Calculated properties

formula & space group & case & method & result \\
\hline
V2TiS4Se2 & P3m1 & - & rMS-RPBEl & density of states within about 0.2 eV of the Fermi level 0.278 states/eV per atom; spin polarisation near the Fermi level -37.21 %; largest spin moment on one atom 1.012 μB \\
tungsten boride (W$_{2}$B$_{3}$) & Imm2 & +0.5% biaxial strain in the (100) plane & r²SCAN-L & density of states within about 0.2 eV of the Fermi level 0.265 states/eV per atom \\